First-principles data

[r²SCAN+rVV10] Rb2KCu2Cl7 (rubidium potassium copper chloride) in I4/mmm: mean atomic volume = 24 Å^3/atom
[DFT-r2SCAN] NiPtGe2 (nickel platinum germanide) in P21/m: K0 = 155 GPa
[DFT-r2SCAN] ZnTiN2 in Pna21 (remark: signs depend on the cell's orientation): electronic part of the linear electro-optic coefficient r33 = 3.04 pm/V, electronic part of the linear electro-optic coefficient r23 = -2.01 pm/V, electronic part of the linear electro-optic coefficient r42 = -1.88 pm/V, electronic part of the linear electro-optic coefficient r51 = -1.64 pm/V, electronic part of the linear electro-optic coefficient r13 = -1.71 pm/V
[DFT-r2SCAN] La2BeSiN in P21/m: enthalpy of formation = -1.0 eV per atom
[DFT-r2SCAN] Sr2In2Ga intermetallic in C2/m: reflectance at a wavelength of 450 nm = 57 %, reflectance at a wavelength of 550 nm = 57 %, reflectance at a wavelength of 633 nm = 55 %, reflectance at a wavelength of 650 nm = 55 %
[DFT-r2SCAN] BaAu in Cmcm: N(EF) including spin-orbit coupling = 0.73 per eV per atom
[DFT-r2SCAN] Ni2CuGa intermetallic in Pmmn: reflectance at a wavelength of 450 nm = 48 %, reflectance at a wavelength of 550 nm = 54 %, reflectance at a wavelength of 633 nm = 59 %, reflectance at a wavelength of 650 nm = 59 %
[DFT-HSE06] Pd2HgPb intermetallic in Fm-3m: bulk modulus K at the HSE06 level = 109 GPa, elastic shear modulus μ at the HSE06 level = 26 GPa, Young's modulus calculated with HSE06 = 71 GPa